{"formula": "Ge₂La₆MgS₁₄", "sg": "P3, No. 143", "case": "n-type carriers", "xc": "r2SCAN+SOC", "thermopower S with 1e+18 carriers/cm³ at 300 K [μV/K]": -563, "thermopower S with 1e+19 carriers/cm³ at 300 K [μV/K]": -366, "thermopower S with 1e+20 carriers/cm³ at 300 K [μV/K]": -180, "thermopower S with 1e+21 carriers/cm³ at 300 K [μV/K]": -64}